{"compound": "Ni2LaSbN", "space_group": "#63", "method": "r2SCAN meta-GGA", "E_f [eV per atom]": -0.72}